Simulation summary

tetragonal Hf2Cd [I4/mmm, tetragonal] was studied in DFT-r2SCAN, where its shear modulus equals 47.6 GPa, its elastic modulus equals 122 GPa, its Poisson coefficient equals 0.28, its mass density equals 12 g/cm³, its bulk modulus B equals 93.5 GPa and its universal anisotropy equals 1.9.

Within DFT-PBEsol, MnAl2O4 spinel [Fd-3m] (remark: not the ground state) is found to have an average volume per atom of 9.8 A^3/atom.

tetragonal Sr2RhGa7 [P-4m2, tetragonal] was studied in DFT-r2SCAN, where its free-carrier plasma frequency equals 4.58 eV, its Fermi velocity v_F (rms) equals 6.30 ×10⁵ m/s, its figure of merit ρ_0λ equals 16.0 ×10⁻¹⁶ Ω m², its minimum unscreened plasma frequency equals 3.56 eV, its largest intraband plasma frequency equals 5.02 eV and its ρλ product along the best axis equals 13.7 ×10⁻¹⁶ Ω m².

trigonal CsRbPaBr6 [P-31c, trigonal] was studied in r2SCAN+rVV10 shifted to the HSE06 gap, where its refractive index at 589 nm (E ⊥ c) equals 1.69 and its refractive index n_c at 589 nm equals 1.67.

Within rev-vdW-DF2, monoclinic AgTe2O5 [C2/c, monoclinic] is found to have an average volume per atom of 15.1 A^3/atom.

Within DFT-r2SCAN, S replacing Te in rhombohedral Pd2Te3 [R-3c, rhombohedral] (1 in 18) (remark: doubtful: it relaxed to a cell whose proportions differ from the given one's by over 8%) is found to have a density of states within about 0.4 eV of the Fermi energy of 0.515 states/eV per atom.

O vacancy in CaGa2O4 [P21/c] (site 4e at 0.03 0.53 0.82) was studied in r2SCAN with HSE06 band edges (remark: further charges may be stable), where its zero-phonon transition energy for electron capture by the q = +1 defect equals 2.61 eV, its lattice reorganization energy λ (e⁻ capture, initial q = +1) equals 1.42 eV, its mean phonon energy ħω for electron capture at q = +1 equals 50 meV, its Huang–Rhys factor S (lower bound, electron capture, q = +1) equals 28.5, its classical electron capture barrier ΔE_b (initial charge +1) equals 0.25 eV and its photoluminescence peak energy for radiative recombination of a conduction-band electron with the defect in charge state +1 equals 1.20 eV.

Within DFT-PBEsol, rhombohedral SrMgAg2 [R-3m, rhombohedral] is found to have a bulk resistivity × MFP, directional mean of 12.79 10⁻¹⁶ Ω m², a resistivity–mean free path product in the basal plane of 10.47 10⁻¹⁶ Ω m², a ρ_0 × λ (∥ c) of 22.90 10⁻¹⁶ Ω m², a Poisson's ratio (Hill) of 0.280, a longitudinal wave velocity of the polycrystalline aggregate of 3.431 km/s and a polycrystalline shear wave velocity of 1.896 km/s.

tetragonal CsAl3GeSb2 [P4_2/mmc, tetragonal] was studied in DFT-HSE06, where its average volume per atom equals 30.1 A^3/atom.

Within DFT-r2SCAN, trigonal BaCaCu2Zn2 [P-3m1, trigonal] is found to have a main component V_zz of the EFG tensor at Zn of 5.37 ×10²¹ V/m², an EFG asymmetry (Zn) of 0.00, a modulus of the zinc nuclear quadrupole coupling e²Qq/h of 15.8 MHz and a maximum zinc nuclear quadrupole resonance (NQR) frequency of 4.75 MHz.

Ti3WCo2 [P4/mmm] was studied in DFT-r2SCAN, where its volume magnetization μ_0M equals 0.17 T and its DOS spin polarization at E_F equals 27 %.

cubic LaYAl4 [F-43m, cubic] was studied in DFT-r2SCAN, where its La 5d projected DOS at the Fermi level (states/eV per La atom) equals 1.26, its La 4f projected DOS at the Fermi level (states/eV per La atom) equals 0.097, its Y 4d projected DOS at the Fermi level (states/eV per Y atom) equals 1.09 and its Al 3p projected DOS at the Fermi level (states/eV per Al atom) equals 0.51.